First-principles data

According to r2SCAN meta-GGA, α-KHoW2O8 has a K 3p orbital occupancy per atom of 6.0, a centroid of the occupied K 3p PDOS (E_VBM = 0) of -10.90 eV, a Ho 5d orbital occupancy per atom of 1.1, a centroid of the occupied Ho 5d PDOS (E_VBM = 0) of -2.67 eV, a W 5d orbital occupancy per atom of 3.1 and a centroid of the occupied W 5d PDOS (E_VBM = 0) of -3.78 eV.
At the r2SCAN meta-GGA level, tetragonal SrPd4Si4 (P4_2/nmc, no. 137) shows a Pd 4d orbital occupancy per atom of 9.3, a DOS-weighted average of E − EF over occupied Pd 4d states of -4.17 eV, a Si 3p orbital occupancy per atom of 3.0 and a DOS-weighted average of E − EF over occupied Si 3p states of -4.04 eV.